DFT results

ScPt3Zn2 in P-3m1 by r²SCAN => field gradient Vzz (Sc) -0.23 ×10²¹ V/m², field gradient's asymmetry (Sc) 0.00, quadrupole coupling size (Sc) 1.23 MHz, highest NQR line (Sc) 0.264 MHz
BaRhAl6 in P4/mmm by r²SCAN => field gradient Vzz (Ba) 5.88 ×10²¹ V/m², field gradient's asymmetry (Ba) 0.00, quadrupole coupling size (Ba) 33.6 MHz, highest NQR line (Ba) 16.8 MHz, field gradient Vzz (Rh) 1.04 ×10²¹ V/m², field gradient's asymmetry (Rh) 0.00